Calculated properties

formula & symmetry & theory & result \\
\hline
In$_5$Ir$_2$Ti$_4$ & P2/m, monoclinic & r²SCAN & elastic constant (C44) 73.5 GPa; elastic constant (C55) 45.8 GPa; elastic constant (C66) 71.2 GPa; elastic constant (C15) -20.1 GPa; elastic constant (C35) 3.1 GPa \\
Ga$_3$PtY$_4$ & Imm2, orthorhombic & r²SCAN & elastic constant (C44) 47.1 GPa; elastic constant (C55) 36.2 GPa; elastic constant (C66) 68.5 GPa \\